Calculated properties

DFT-r2SCAN run on Al2Re2O9 (Cmc21) finished: volume of the conventional unit cell = 682.2 Å³, number of formula units Z = 4
MEAM (force field) run on Ag5Cu4 (P31m) finished: unit-cell volume (9 atoms) = 133.0 Å³
DFT-PBEsol run on Ca₂PdRh₃Ge₂P₂ (C2, monoclinic) finished: unit cell volume = 334.7 Å³, number of atoms in the cell = 20
DFT-PBEsol run on RuIn₃ (P4₂/mnm, tetragonal) finished: unit cell volume (16 atoms) = 352.8 Å³
DFT-r2SCAN run on Sc₃NiPd₂Ga₃ (P6̄2m, hexagonal) finished: unit cell volume (9 atoms) = 149.0 Å³
r²SCAN+rVV10 run on AsS₂ (Pm, monoclinic) finished: unit cell volume (Z = 2) = 144.7 Å³
DFT-r2SCAN run on CuMgOF2 (Cc) finished: cell volume V = 215.4 Å³, number of atoms in the cell = 20
BEEF-vdW run on Ru6GeSi2 (P-6) finished: conventional cell volume = 126.5 Å³, number of formula units Z = 1
DFT-PBEsol run on Sb₂CuSn (Fm3̄m, cubic) finished: unit cell volume = 363.2 Å³, number of atoms in the cell = 16, volume per atom = 22.70 Å³
EAM (force field) run on bcc Au finished: unit cell volume = 34.51 Å³, number of atoms in the cell = 2, volume per atom = 17.25 Å³
PET-MAD-S 1.6 (machine-learned potential) run on NbWMoSi6 (Fmm2) finished: unit-cell volume = 492.2 Å³, number of formula units Z = 4
r²SCAN+U run on Mg₂VO₃ (Ibam, orthorhombic) finished: unit-cell volume = 459.8 Å³, number of formula units Z = 8
MACE-MPA-0 (machine-learned potential) run on Hf₅Rh (C2/m, monoclinic) finished: volume of the unit cell (Z = 2) = 245.9 Å³
PET-OMat-S (machine-learned potential) run on Ag₃Au₃Sn₂ (R3̄m, rhombohedral) finished: volume of the unit cell (hexagonal axes, Z = 3) = 477.3 Å³, volume per atom = 19.89 Å³
rigid-ion Morse (force field) run on GeSi₂O₆ (C2, monoclinic) finished: cell volume = 247.2 Å³, number of atoms in the cell = 18
DFT-r2SCAN run on Ti₃P (P4₂/n, tetragonal) finished: cell volume (Z = 8) = 491.5 Å³